{"compound": "NaCl-type STh", "system": "compare: mixture", "method": "LDA against the same mixture relaxed again", "energy above the competing phase assemblage in the local-density approximation [meV per atom]": -189}